First-principles data

Q: What does PET-OMAD-S (machine-learned potential) give for Sn$_{7}$Ge$_{5}$ (space group No. 8)?
A: The unit-cell volume is 560.6 Å³ and the number of atoms in the cell is 24.

Task: estimate the PET-OMat-S (machine-learned potential) result for half-Heusler ZrNiSn (space group No. 216).
Answer: unit-cell volume 231.1 Å³ and number of formula units Z 4

Task: estimate the LDA result for Ge$_{2}$VSbTe$_{5}$ (space group No. 156).
Answer: unit-cell volume (Z = 1) 238.9 Å³ and volume per atom 26.54 Å³

Q: What does r²SCAN give for AgHgF4 (space group I4/mcm)?
A: The unit-cell volume is 337.0 Å³, the number of formula units Z is 4 and the volume per atom is 14.04 Å³.

Task: estimate the r²SCAN result for Ag$_{2}$HgGeSe$_{2}$Te$_{2}$ (space group No. 42).
Answer: unit-cell volume (Z = 4) 942.1 Å³

Q: What does r2SCAN+rVV10 give for C$_{6}$H$_{6}$CuIN$_{2}$O (space group No. 14)?
A: The unit-cell volume is 824.2 Å³ and the number of formula units Z is 4.

Q: What does PBEsol give for Hf$_{4}$C$_{2}$AsSe (space group No. 187)?
A: The unit-cell volume is 123.5 Å³ and the number of atoms in the cell is 8.

Q: What does r2SCAN+rVV10 give for NaBeF$_{3}$ (space group No. 2)?
A: The unit-cell volume is 349.2 Å³ and the number of formula units Z is 6.

Task: estimate the PET-OMat-S (machine-learned potential) result for YbVO$_{3}$ (space group No. 62).
Answer: unit-cell volume 226.1 Å³, number of formula units Z 4 and volume per atom 11.31 Å³

Task: estimate the HSE06 result for BaHo2ZnO5 (space group Pnma).
Answer: unit-cell volume (Z = 4) 490.3 Å³ and volume per atom 13.62 Å³

Task: estimate the MACE-MPA-0 (machine-learned potential) result for Pt2PdTeSe5 (space group Cm) (remark: doubtful: it relaxed to a cell whose proportions differ from the given one's by over 8%).
Answer: unit-cell volume 416.7 Å³, number of formula units Z 2 and volume per atom 23.15 Å³

Q: What does PBEsol give for TiNb$_{2}$Si$_{2}$ (space group No. 127)?
A: The unit-cell volume is 152.8 Å³ and the number of atoms in the cell is 10.